First-principles data

Formula, Symmetry, Functional, Remark, Result
HfMnPtRh, F-43m, LDA, another spin order may be lower, magnetic moment 4.37 μB per formula unit
CsPdGaF6, P312, r2SCAN, -, magnetic moment 0.00 μB/formula unit
LiThNSe, R-3m, r2SCANh, -, total spin moment per formula unit 0.00 μB
Fe5CoPtNi, P4/mmm, PBE, another spin order may be lower, net magnetic moment per formula unit 15.27 μB
SrCa4(PO4)3F, P21/m, r2SCAN, -, magnetic moment 0.00 μB per formula unit
CrRu2Sn, Fm-3m, LDA, not the ground state, total spin moment 2.06 μB/formula unit
NBrO3, C2, r2SCAN+D4, -, total spin moment per formula unit 0.00 μB
NaCrSe2, R3m, HSE03, another spin order may be lower, net magnetic moment 3.0 μB/formula unit
LaAg2TeO6, P21/c, r2SCAN, -, magnetic moment 1.0 μB/formula unit
TaNbC, P3m1, PBEsol, -, magnetic moment per formula unit 0.00 μB
Co2Al3, P-3m1, r2SCAN, the magnetic order is undecided, net moment 1.03 μB per formula unit
NaTaSe2, R3m, r2SCAN+rVV10, -, net magnetic moment 0.00 μB/formula unit
yttrium nitride (YN), P63/mmc, PBE, -, net magnetic moment 0.00 μB per formula unit
Cu3AsSe4, Pmn21, r2SCAN, -, magnetic moment per formula unit 0.00 μB
ZrNi4Sn, F-43m, r2SCAN, -, net moment 0.64 μB per formula unit
TiTaC2, I41/amd, r2SCAN, -, net magnetic moment 0.00 μB/formula unit